According to GLLB-SC, orthorhombic vanadia (Pbam) (lattice fixed to that of Ta2O5) has a me* of 1.05 m0. According to r2SCAN+rVV10, monoclinic Na2CuBr4 (C2/m) has a me* of 10.00 m0. At the r²SCAN level, AgIn2PS2 (I-4m2) shows a me* of 0.10 m0. At the PBEsol level, Ti2GeSiO8 (I-4) (remark: doubtful) shows a me* of 3.11 m0.